Calculated properties

Crystal, Symmetry, System, Theory, Result
trigonal Sn4Te5, No. 164, "(0001) surface, top layer Te, then Sn", r2SCAN+rVV10, E_surf 0.17 J m-2
Mg2ZnO3, Immm, -, AFQMC on cohesion (against r2SCAN), ΔE_coh (AFQMC − DFT) -0.04 eV atom⁻¹
rhombohedral AuCs8Ga3In5Tl3, No. 148, -, r2SCAN+rVV10, formation enthalpy -0.27 eV atom⁻¹
orthorhombic KP, No. 19, CB electrons, r2SCAN + SOC, Seebeck coefficient S at T = 900 K and doping concentration 1e+18 cm⁻³ -623 uV/K; Seebeck coefficient S at T = 900 K and doping concentration 1e+19 cm⁻³ -426 uV/K; Seebeck coefficient S at T = 900 K and doping concentration 1e+20 cm⁻³ -235 uV/K; Seebeck coefficient S at T = 900 K and doping concentration 1e+21 cm⁻³ -85 uV/K